Li<sub>2</sub>CrH<sub>7</sub> (No. 139) was studied in r²SCAN, where its magnetic moment per atom equals 0.0 μB per atom.

Within GGA-PBEsol, SrIr<sub>2</sub>SiP (No. 107) is found to have a magnetic moment per atom of 0.0 μB per atom.

Within r²SCAN, AgRuF<sub>7</sub> (No. 12) is found to have a magnetic moment per atom of 0.0 μB per atom.

Within r2SCAN+D4, Al2GeSe3Br2 (P-3m1) is found to have a magnetic moment per atom of 0.0 μB per atom.

Within r²SCAN, Na<sub>2</sub>SnS<sub>3</sub> (No. 15) is found to have a magnetic moment per atom of 0.0 μB per atom.

Within r²SCAN, KAl2Ge2 (Pnma) is found to have a magnetic moment per atom of 0.0 μB per atom.

BC<sub>2</sub>N (No. 25) was studied in r²SCAN, where its magnetic moment per atom equals 0.0 μB per atom.

Within GGA-PBEsol, LiPdH (No. 123) is found to have a magnetic moment per atom of 0.0 μB per atom.

Li<sub>2</sub>Y<sub>3</sub>O<sub>5</sub> (No. 12) was studied in GGA-PBEsol, where its magnetic moment per atom equals 0.0 μB per atom.

Within r2SCAN+rVV10, CuMnTe2 (I-42d) is found to have a magnetic moment per atom of 1.0 μB per atom.

Within r²SCAN, Li2TlGaO4 (I-42m) is found to have a magnetic moment per atom of 0.0 μB per atom.

TeF<sub>4</sub> (No. 19) was studied in r²SCAN, where its magnetic moment per atom equals 0.0 μB per atom.